Compound & Symmetry & Case & Method & Remark & Result \\
\hline
(10$\bar{1}$0)-oriented BaRh$_{3}$Ge$_{2}$ surface & P6/mmm & - & r2SCAN meta-GGA & - & surface energy σ 1.42 J/m2 \\
HfTiInN & P$\bar{3}$m1 & - & PBEsol+DMFT & - & largest long-lived d-shell local moment in the paramagnetic state 0.104 μB; largest instantaneous d-shell moment m$_{inst}$ 1.568 μB \\
Hf3ZrC2N2 & P4/mmm & - & GGA-PBEsol & - & bulk resistivity at room temperature 13.6 micro-ohm cm \\
Ba7Ti2Ta4O21 & R-3m & - & r2SCAN meta-GGA & - & vibrational contribution to the free energy at 50 K 58 meV/atom; vibrational contribution to the free energy at 100 K 56 meV/atom; vibrational contribution to the free energy at 200 K 44 meV/atom; vibrational contribution to the free energy at 298 K 24 meV/atom; vibrational contribution to the free energy at 600 K -75 meV/atom; vibrational contribution to the free energy at 1000 K -262 meV/atom \\
YbCrTeO6 & P-31c & - & r2SCAN+U shifted to the HSE06 gap & - & direct-transition absorption onset at α = 1 × 10⁴ cm⁻¹ 3.61 eV; calculated absorption edge offset above E$_{g}$ 0.02 eV; direct-transition absorption onset at α = 10 × 10⁴ cm⁻¹ 3.63 eV; α at 589 nm (direct transitions only) 0.00 per μm; photovoltaic efficiency limit of a 0.5 μm film from direct optical transitions 0.8 % \\
Sc$_{4}$C & P$\bar{3}$m1 & - & r2SCAN meta-GGA & - & mean atoms-in-molecules (AIM) charge on C -2.30 e \\
MnFeSi & P$\bar{6}$2m & - & r2SCAN meta-GGA & - & magnetic moment at the Mn site 3.16 μB; magnetic moment at the Fe site 2.02 μB \\
ZnBeGe$_{2}$N$_{4}$ & I$\bar{4}$ & As at an interstitial site & r2SCAN meta-GGA & - & As binding energy (one added atom) -8.21 eV; ΔV on adding one As atom 25.1 Å³; change in total magnetic moment of the cell on adding one As atom 1 μB \\
LiMgIn & P63/mmc & - & r2SCAN meta-GGA & - & r2SCAN square-wire resistivity ρ (w = 8 nm, T = 300 K, any SOC correction included) 26.1 micro-ohm cm; electron transport relaxation time τ$_{tr}$ at 300 K (Drude model, r2SCAN, incl. any SOC correction) 8.5 fs; phonon-limited resistivity at 77 K from the Ziman formula (r2SCAN, including any spin-orbit correction) 2.72 micro-ohm cm; bare plasma frequency from the r2SCAN functional, after any correction for spin-orbit effects 6.39 eV; (1/ρ)(dρ/dT) of the phonon-limited resistivity at 300 K in r2SCAN with any SOC correction 0.356 % per K; resistivity anisotropy ρ$_{max}$/ρ$_{min}$ 1.05 \\
CoNi$_{2}$CuSn$_{4}$ & P3m1 & - & rVV10 & - & density of states within about 0.2 eV of the Fermi energy 0.588 states/eV per atom \\
La$_{4}$IrZn$_{3}$ & P4/mmm & - & HSE06 hybrid DFT & - & calculated bandgap 0.00 eV \\
K$_{2}$CdGeTe$_{4}$ & I$\bar{4}$ & - & r2SCAN+SOC & - & volume per atom 38.2 Å³ per atom \\
TlPdUSe$_{3}$ & Cmcm & - & r2SCAN+rVV10 shifted to the HSE06 gap & - & calculated absorption edge offset above E$_{g}$ 0.16 eV; direct-transition absorption onset at α = 10 × 10⁴ cm⁻¹ 0.87 eV; α at 589 nm (direct transitions only) 19 per μm; photovoltaic efficiency limit of a 0.5 μm film from direct optical transitions 16.4 % \\
TiAl(101) deposited on SrPo(100) & - & - & r2SCAN+rVV10 with HSE06 band edges & this method failed a lab check: a barrier's change between two metals on one substrate & Φ$_{Bn}$ 0.68 eV \\
CoNi$_{2}$ZnN & P4/mmm & - & r2SCAN+SOC & - & orbital magnetic moment of cobalt with spins along c 0.064 μB; orbital magnetic moment of nitrogen with spins along c 0.000 μB; N orbital magnetic moment (spin quantization axis along a) 0.004 μB \\
FeRuIr$_{2}$ & P4/mmm & - & r2SCAN meta-GGA & - & mean atoms-in-molecules (AIM) basin volume for Fe 9.6 Å³; mean atoms-in-molecules (AIM) basin volume for Ru 12.7 Å³; mean atoms-in-molecules (AIM) basin volume for Ir 15.9 Å³ \\
As$_{2}$Se$_{3}$ & C2/m & - & r2SCAN meta-GGA & - & e-ph coupling parameter for 0.1 doped holes per atom using the r²SCAN functional 0.53; logarithmic average frequency of the Eliashberg function α²F(ω) from r2SCAN with 0.1 doped holes per atom 8.7 meV; r2SCAN-based critical temperature for superconductivity in anisotropic theory under p-type doping of 0.1 holes per atom 1.5 K; r2SCAN superconducting transition temperature at a doping of 0.1 holes per atom 1.3 K \\
LaScGa$_{2}$ & P4/mmm & - & r2SCAN meta-GGA & - & G-modulus 36.3 GPa; Young's modulus 92.5 GPa; Poisson's ratio 0.28; crystal density 5.98 g/cm^3; incompressibility K 68.5 GPa; universal anisotropy index A^U 2.0 \\
SrGaTaO$_{5}$ & C2/c & Pm incorporated on the Sr sublattice & r2SCAN with HSE06 band edges & further charges may be stable & PL band width W(300 K) for hole capture by the 0 state 0.66 eV \\
Mg3MnSe2Te2 & R3m & - & r2SCAN meta-GGA & not the ground state & ΔH$_{f}$ -1.12 eV per atom \\
a-Si$_{22}$B$_{18}$O$_{37.8}$N$_{22.2}$ & - & - & r2SCAN+rVV10 & a learned potential made the glass & isochoric specific heat capacity from harmonic phonons at 500 K 1.07 J g⁻¹ K⁻¹; isochoric specific heat capacity from harmonic phonons at 600 K 1.15 J g⁻¹ K⁻¹ \\
SrAs2O6 & P63/mcm & (10-12) surface, ending in 2 O over As & r2SCAN meta-GGA & - & energy of filled surface states above the top of the valence band 0.71 eV; direction-averaged surface stress (tensile positive) 0.8 N/m \\
Fe-B-Co metallic glass (10 at.% B and 5 at.% Co, balance Fe) & - & - & r2SCAN meta-GGA & a learned potential made the glass & isochoric specific heat capacity from harmonic phonons at 500 K 0.465 J g⁻¹ K⁻¹; isochoric specific heat capacity from harmonic phonons at 600 K 0.472 J g⁻¹ K⁻¹ \\
Ac2MgRhO6 & P21/c & - & r2SCAN meta-GGA & - & mean atoms-in-molecules (AIM) charge on Mg 1.76 e; mean atoms-in-molecules (AIM) charge on Rh 1.58 e; mean atoms-in-molecules (AIM) charge on Ac 2.28 e; mean atoms-in-molecules (AIM) charge on O -1.32 e \\
Ca3ZnCoO6 & Cmcm & - & PBEsol+DMFT at 600 K, paramagnetic & - & maximum root-mean-square z component of the instantaneous local moment in DMFT 3.00 μB; largest dynamically screened local magnetic moment along a single axis in the paramagnetic phase (DMFT) 2.80 μB; DMFT band gap in the paramagnetic phase 0.0 eV \\
(100)-oriented Sc$_{6}$Pd$_{16}$Ge$_{7}$ surface & Fm$\bar{3}$m & - & r2SCAN meta-GGA & - & surface energy σ 1.47 J/m2 \\
Au$_{8}$In$_{2}$Al & C2/m & - & r2SCAN meta-GGA & - & reflectance at a wavelength of 450 nm 66 %; reflectance at a wavelength of 550 nm 75 %; reflectance at a wavelength of 633 nm 81 %; reflectance at a wavelength of 650 nm 81 % \\
MgZnSe2 & P3m1 & Mg vacancy & r2SCAN+rVV10 with HSE06 band edges & - & zero-phonon line (ZPL) for electron capture at q = -1 1.22 eV; Franck–Condon relaxation energy on electron trapping by the -1 charge state 0.37 eV; mean phonon energy of the q → q − 1 electron-capture transition with q = -1 27 meV; lower bound on the Huang–Rhys factor S for electron capture in charge state -1 13.8; classical barrier height E$_{b}$ for radiationless electron capture at defect charge -1 0.47 eV; peak photon energy emitted if electron capture by the -1 charge state is radiative 0.84 eV \\
Sr$_{2}$PN$_{3}$ & Cmcm & - & r2SCAN meta-GGA & - & mean atoms-in-molecules (AIM) basin volume for Sr 17.7 Å³; mean atoms-in-molecules (AIM) basin volume for P 3.9 Å³; mean atoms-in-molecules (AIM) basin volume for N 17.2 Å³ \\
SrPbO$_{3}$ & Imma & - & r2SCAN+rVV10 & - & net spin moment 0.00 μB per atom \\
CaIrB & Cmce & - & r2SCAN meta-GGA & - & mean atoms-in-molecules (AIM) charge on Ca 1.43 e; mean atoms-in-molecules (AIM) charge on Ir -1.36 e; mean atoms-in-molecules (AIM) charge on B -0.07 e \\
SrNi2Sn2 & Fddd & - & r2SCAN meta-GGA & - & volume-normalized absorption cross section of a small nanosphere in water (400–700 nm) 25 μm²/μm³; volume-normalized absorption cross section of a small nanosphere in water (700–1350 nm) 7.0 μm²/μm³ \\